First-principles data

Task: estimate the HSE06 result for Sc4Co2NiZn (R-3m, rhombohedral).
Answer: unit-cell volume (hexagonal axes) 382.9 Å³ and number of atoms in the cell 24

Task: estimate the r2SCAN result for Bi4MgO8 (P-1, triclinic).
Answer: conventional cell volume (Z = 1) 198.0 Å³

Task: estimate the HSE06 result for NiCu2 (P-62m, hexagonal).
Answer: unit cell volume (Z = 3) 103.6 Å³

Q: What does PBEsol give for La2ScSnN (P4/mmm, tetragonal)?
A: The volume of the unit cell (Z = 1) is 115.7 Å³ and the volume per atom is 23.14 Å³.

Q: What does r2SCAN give for thallium bismuth sulfide (R-3m, rhombohedral)?
A: The volume of the unit cell (hexagonal axes, 12 atoms) is 327.8 Å³.

Task: estimate the SevenNet-0 (machine-learned potential) result for BaCaPt3O8 (R3m).
Answer: cell volume V (hexagonal axes, Z = 3) 576.1 Å³

Q: What does r²SCAN+SOC give for AgGa4AlTe8 (P-42m)?
A: The conventional cell volume is 442.3 Å³ and the number of formula units Z is 1.

Q: What does PET-OMat-S (machine-learned potential) give for CdZn2O3 (P63mc, hexagonal)?
A: The unit-cell volume (12 atoms) is 166.1 Å³.

Task: estimate the r²SCAN+D4 result for CuI3 (R-3m).
Answer: cell volume (hexagonal axes) 914.4 Å³, number of atoms in the cell 24 and volume per atom 38.10 Å³

Q: What does PET-OMat-S (machine-learned potential) give for Si2HfMo2N5 (R3m)?
A: The volume of the unit cell (hexagonal axes) is 288.2 Å³ and the number of atoms in the cell is 30.

Q: What does MACE-MPA-0 (machine-learned potential) give for Sc5Y2N7 (C2/m, monoclinic)?
A: The volume of the unit cell (Z = 2) is 350.8 Å³.

Q: What does PBEsol give for CdHgZnSe3 (Cc, monoclinic)?
A: The unit cell volume (24 atoms) is 630.1 Å³.

Task: estimate the r2SCAN result for Hf2IrPd (Cmcm, orthorhombic).
Answer: volume of the unit cell (Z = 4) 292.5 Å³

Q: What does r2SCAN give for Cs2LiMnH6 (P-3m1, trigonal)?
A: The conventional cell volume (Z = 1) is 163.6 Å³ and the volume per atom is 16.36 Å³.

Q: What does PBEsol give for HfWO4 (I-4m2, tetragonal)?
A: The unit cell volume (12 atoms) is 148.2 Å³.

Q: What does r2SCAN give for Cu3PSe3S (Cm, monoclinic)?
A: The volume of the unit cell is 313.0 Å³ and the number of atoms in the cell is 16.

Q: What does PBE give for Ni4GeSi3 (R3, rhombohedral)?
A: The unit-cell volume (hexagonal axes) is 287.9 Å³ and the number of atoms in the cell is 24.

Task: estimate the r2SCAN result for K4OCl2 (I4/mmm, tetragonal).
Answer: cell volume 409.2 Å³ and number of formula units Z 2

Task: estimate the HSE06 result for TiCo6Al5 (Cmmm, orthorhombic).
Answer: unit cell volume (Z = 2) 272.4 Å³

Q: What does PET-OMAD-S (machine-learned potential) give for Zn4Pt2GaSi (P-6m2)?
A: The volume of the unit cell (Z = 1) is 121.3 Å³ and the volume per atom is 15.16 Å³.

Task: estimate the r2SCAN result for Ca5IrZn4 (P-1).
Answer: unit-cell volume (Z = 2) 504.0 Å³

Q: What does r²SCAN+rVV10 give for HfTe (P4/nmm, tetragonal)?
A: The unit cell volume is 98.96 Å³ and the number of atoms in the cell is 4.

Task: estimate the LDA result for Rb3CsCl3I (Pm-3m, cubic).
Answer: volume of the conventional unit cell (8 atoms) 300.3 Å³ and volume per atom 37.53 Å³

Q: What does r²SCAN+rVV10 give for RaCuN (Cmcm)?
A: The unit cell volume (Z = 4) is 270.6 Å³ and the volume per atom is 22.55 Å³.

Q: What does r2SCAN give for YRhCd4 (F-43m, cubic)?
A: The cell volume is 485.0 Å³ and the number of formula units Z is 4.

Task: estimate the r²SCAN+rVV10 result for Sn2BiNbO6 (R3, rhombohedral).
Answer: unit-cell volume (hexagonal axes, Z = 3) 526.0 Å³

Q: What does MS-PBEl give for Cd5S3SeTe (R3m, rhombohedral)?
A: The unit cell volume (hexagonal axes) is 853.1 Å³ and the number of formula units Z is 3.

Task: estimate the r2SCAN result for Ag2ZnHfTe4 (P-42m, tetragonal).
Answer: cell volume (Z = 1) 261.7 Å³

Task: estimate the r2SCAN result for Ba3Lu4O9 (R3, rhombohedral).
Answer: unit-cell volume (hexagonal axes) 781.9 Å³, number of atoms in the cell 48 and volume per atom 16.29 Å³

Task: estimate the SevenNet-l3i5 (machine-learned potential) result for HfNbW2N4 (P3m1).
Answer: unit-cell volume 86.94 Å³ and number of formula units Z 1

Q: What does HSE06+D3(BJ) give for Bi2SSeCl2 (Cm, monoclinic)?
A: The unit-cell volume is 331.0 Å³ and the number of formula units Z is 2.

Q: What does r²SCAN+D3(BJ) give for C4H8I4Sn (P-421c, tetragonal)?
A: The cell volume V is 634.5 Å³ and the number of atoms in the cell is 34.